{"compound": "monoclinic Pb3SSe2", "space_group": "#15", "system": "Cl replacing S (ClS), 1/6 substitution", "method": "HSE06", "remark": "doubtful: it includes the strain energy of another functional's geometry", "substitution energy E_sub [eV]": -0.3}